Calculated properties

At the AM05 level, vacancy-ordered double perovskite Cs2SnCl6 [Fm-3m] shows a unit-cell volume of 1218 Å³, a number of atoms in the cell of 36 and a volume per atom of 33.83 Å³.

According to r2SCAN meta-GGA, Th2N2Te [I4/mmm] has a unit-cell volume of 222.2 Å³ and a number of atoms in the cell of 10.

At the DFT (PBEsol) level, CsAg$_2$Cl$_3$ [Cmcm] shows a unit-cell volume (Z = 4) of 710.1 Å³.

According to r2SCAN meta-GGA, HgZnSe2 [P3m1] has a unit-cell volume (20 atoms) of 521.4 Å³ and a volume per atom of 26.07 Å³.

At the r²SCAN+rVV10 level, Na$_2$CeHfTe$_4$ [P2/m] shows a unit-cell volume (8 atoms) of 242.6 Å³.

At the DFT (PBEsol) level, TaNbN$_2$ [P-6m2] shows a unit-cell volume (4 atoms) of 42.55 Å³.

At the r²SCAN+D3(BJ) level, tetragonal ZrO$_2$ shows a unit-cell volume of 67.15 Å³ and a number of atoms in the cell of 6.

At the r2SCAN meta-GGA level, Sc$_2$HfSe$_4$ [Cmmm] shows a unit-cell volume of 314.6 Å³ and a number of formula units Z of 2.

At the HSE12+SOC level, Ta$_3$Mo [P4/nmm] shows a unit-cell volume of 138.7 Å³ and a number of formula units Z of 2.

At the PBEsol0 level, Ca3PbGe2O8 [C2] shows a unit-cell volume of 395.6 Å³ and a number of formula units Z of 2.

At the PET-MAD-S 1.6+D3(BJ) (machine-learned potential) level, Sr$_2$SH$_2$ [I4/mmm] shows a unit-cell volume of 185.0 Å³ and a number of atoms in the cell of 10.

At the DFT (PBEsol) level, Cd$_5$ZnS$_5$Se [Cm] shows a unit-cell volume (24 atoms) of 584.1 Å³ and a volume per atom of 24.34 Å³.

At the DFT (PBEsol) level, Sc$_2$AlN$_3$ [Imm2] shows a unit-cell volume of 155.1 Å³, a number of atoms in the cell of 12 and a volume per atom of 12.93 Å³.

At the PET-MAD-S 1.6 (machine-learned potential) level, LaTi$_2$Rh$_2$ [Fmmm] shows a unit-cell volume (20 atoms) of 400.0 Å³.

At the r2SCAN meta-GGA level, Ca$_2$HgO$_3$ [R-3m] shows a unit-cell volume (hexagonal axes) of 288.8 Å³ and a number of atoms in the cell of 18.

At the r²SCAN+rVV10 level, YZr$_4$O$_9$ [P1] shows a unit-cell volume of 170.5 Å³ and a number of formula units Z of 1.